First-principles data

Compound, Space group, Case, Method, Remark, Result, observed
Ir8Ni, I4/mmm, +0.75% uniaxial strain along [100], DFT (r2SCAN), -, unit cell dimension c 3.806 Å; mass density 21.15 g/cm3; mean NN distance 2.690 Å; shortest Ni nearest-neighbour distance 2.688 Å; maximum distance from Ni to its first-shell neighbors 2.718 Å; average lateral strain -0.188 %, -
1T-HfS₂, P3̄m1, -, r2SCAN+rVV10, doubtful: two programs disagree under rev-vdW-DF2, unit cell dimension c 5.869 Å, "a = 3.63, c = 5.86 Å (hexagonal)"
CO₂, Pbcn, -, HSE06+D3, -, unit cell dimension c 5.949 Å; mass density 1.574 g/cm3; mean NN distance 1.162 Å; shortest C nearest-neighbour distance 1.162 Å; maximum distance from C to its first-shell neighbors 1.162 Å, "CO2 (solid, Pa-3): density 1.56 g/cm³ (solid)"
Na₄TeO₅, I4, biaxially strained by -0.5% in the (110) plane, hybrid DFT (HSE06), -, unit cell dimension c 4.829 Å; mass density 3.875 g/cm3; mean NN distance 2.053 Å; shortest Na nearest-neighbour distance 2.294 Å; maximum distance from Na to its first-shell neighbors 2.762 Å; ε⊥ (normal to the (110) plane) 0.181 %, -